formula & space group & method & net magnetic moment [μB/formula unit] \\
\hline
FeV$_3$Zr$_2$ & P6$_3$/mmc & r2SCAN & 0.00 \\